Simulation summary

[DFT (r2SCAN)] intermetallic CoNi5Ga2 [Pbam]: Ga 4p orbital occupancy per atom = 2.5, mean energy of the filled gallium 4p states measured from the Fermi level = -4.38 eV
[DFT (r2SCAN)] intermetallic La3Cu2Al3 [Cmcm]: La 5d orbital occupancy per atom = 2.3, mean energy of the filled lanthanum 5d states measured from the Fermi level = -1.81 eV, La 4f orbital occupancy per atom = 0.1, mean energy of the filled lanthanum 4f states measured from the Fermi level = -1.24 eV, Cu 3d orbital occupancy per atom = 9.7, mean energy of the filled copper 3d states measured from the Fermi level = -3.14 eV
[DFT (r2SCAN)] VNiGe (vanadium nickel germanide) [P21/m]: V 3d orbital occupancy per atom = 3.9, mean energy of the filled vanadium 3d states measured from the Fermi level = -1.83 eV, Ni 3d orbital occupancy per atom = 8.9, mean energy of the filled nickel 3d states measured from the Fermi level = -2.44 eV, Ge 4s orbital occupancy per atom = 1.4, mean energy of the filled germanium 4s states measured from the Fermi level = -9.82 eV
[r2SCAN+rVV10] KTlWS4 (potassium thallium tungsten sulfide) [P21/m]: S 3p orbital occupancy per atom = 4.5, normalized first moment of the occupied S 3p projected density of states about the VBM = -1.86 eV